Calculated properties

| crystal | space group | theory | RPA partial density of Th [g/cm3] |
|---|---|---|---|
| Th4Ni2C5 | P2/m | derived from the RPA on the volume (on r2SCAN's orbitals) | 8.66 |